Compound  Space group  Method  Remark  Result
Ag$_2$Nb$_2$S$_5$  Pnma  r2SCAN+rVV10  -  cell volume V (36 atoms) 684.7 Å³
SrTlB$_2$O$_6$  R$\bar{3}$  DFT (PBEsol)  -  unit cell volume (hexagonal axes) 388.1 Å³; number of formula units Z 3
Bi$_2$Ge$_3$O$_9$  P6$_3$/m  optB88-vdW  -  unit-cell volume (28 atoms) 425.6 Å³
monoclinic cobalt monogermanide  -  HSE06 hybrid DFT  -  volume of the unit cell 204.7 Å³; number of atoms in the cell 16
In$_2$AlAs$_3$  Cmc2$_1$  HSE06 hybrid DFT  -  conventional cell volume (Z = 4) 634.8 Å³; volume per atom 26.45 Å³
Ca$_4$S$_3$  R$\bar{3}$m  optB86b-vdW  -  unit-cell volume (hexagonal axes) 533.6 Å³; number of formula units Z 3
ZnGeCS  Pmm2  DFT (PBEsol)  -  conventional cell volume (Z = 1) 61.84 Å³; volume per atom 15.46 Å³
CsRb$_2$MnO$_4$  I$\bar{4}$2m  r2SCAN+U  -  unit cell volume (16 atoms) 344.3 Å³
NaInSe$_2$  R$\bar{3}$m  B3LYP  -  volume of the conventional unit cell (hexagonal axes) 303.5 Å³; number of atoms in the cell 12; volume per atom 25.29 Å³
Sr$_2$CrOsO$_6$  P4/mcc  r2SCAN+U  -  conventional cell volume (20 atoms) 238.4 Å³
In$_3$Ag$_2$Co$_2$Sb$_3$  P3m1  HSEsol  -  conventional cell volume (10 atoms) 203.9 Å³
MgFePdPt  Pmmm  r2SCAN meta-GGA  -  unit cell volume 235.6 Å³; number of formula units Z 4
dipotassium hexafluorostannate  Fm$\bar{3}$m  DFT (PBEsol)  -  unit-cell volume (Z = 4) 605.1 Å³
HgCd$_3$S$_3$Se  R3m  r2SCAN+D3(BJ)  -  unit cell volume (hexagonal axes) 623.3 Å³; number of formula units Z 3
VSe  R-3m  r2SCAN+rVV10  -  cell volume V (hexagonal axes) 111.6 Å³; number of atoms in the cell 6
Zr2SnC MAX phase  P63/mmc  RPBE  -  unit cell volume (8 atoms) 148.0 Å³
Sr$_2$PtLi  Cm  DFT (PBEsol)  -  volume of the unit cell 251.7 Å³; number of atoms in the cell 8; volume per atom 31.47 Å³
GeBiF$_5$  C2/c  DFT (PBEsol)  -  volume of the conventional unit cell (28 atoms) 543.0 Å³
Al2AsBi  R3m  PET-OMat-S (machine-learned potential)  -  unit cell volume (hexagonal axes) 339.2 Å³; number of formula units Z 3
Co$_2$HfWO$_8$  Amm2  PET-OMat-S (machine-learned potential)  not the ground state  unit-cell volume 326.9 Å³; number of atoms in the cell 24
RbCoF6  R-3m  HSEsol  -  volume of the unit cell (hexagonal axes, Z = 3) 366.6 Å³; volume per atom 15.27 Å³
Hf$_3$TiGe$_4$  Cmmm  MACE-MPA-0 (machine-learned potential)  -  unit cell volume 306.2 Å³; number of formula units Z 2
GaAlO$_3$  Pm$\bar{3}$m  RPBE  -  unit cell volume 50.69 Å³; number of formula units Z 1; volume per atom 10.14 Å³
RbAg3TeSe  P3m1  DFT-LDA  -  volume of the unit cell 178.3 Å³; number of formula units Z 1
gold  I4/mmm  PET-OMat-S (machine-learned potential)  doubtful: it relaxed to a cell whose proportions differ from the given one's by over 8%  conventional cell volume 36.03 Å³; number of atoms in the cell 2
CaY2O4  Fd-3m  r2SCAN-L  -  cell volume V (56 atoms) 881.7 Å³; volume per atom 15.74 Å³
HgAs$_2$  I4$_1$22  r2SCAN meta-GGA  -  unit-cell volume (Z = 4) 312.2 Å³
Mo$_3$Se$_5$S  Cm  GFN1-xTB (tight binding)  doubtful: it relaxed to a cell whose proportions differ from the given one's by over 8%  unit cell volume (18 atoms) 354.3 Å³
Ga2O3  R3m  DFT (PBEsol)  -  unit cell volume (hexagonal axes) 154.2 Å³; number of atoms in the cell 15
CaMgAg  Pnma  r2SCAN meta-GGA  -  cell volume V (12 atoms) 297.7 Å³
RhRuAl$_2$  Fm$\bar{3}$m  DFT (PBEsol)  -  unit cell volume (Z = 4) 209.6 Å³
Tl6Si2O7  R-3  r2SCAN meta-GGA  -  cell volume V (hexagonal axes, 45 atoms) 1035 Å³